DFT results

tetragonal Rb₄HfTe₄ (space group I4̄2m, tetragonal) | N12 | electron effective mass 0.95 m_e
cubic Ba₄CrPa₃O₁₂ (space group Im3̄m, cubic) | r²SCAN | elastic constant (C11) 246 GPa | elastic constant (C12) 77.1 GPa | elastic constant (C44) 54.8 GPa